First-principles data

Y5Os4Ge10 (#127) by r²SCAN -> DOS(E_F) 0.53 per eV per atom
TiN(100)/PtS2(0001) by r²SCAN+rVV10 -> smallest cross-interface atomic separation 2.58 Å, interface dipole -2.34 eV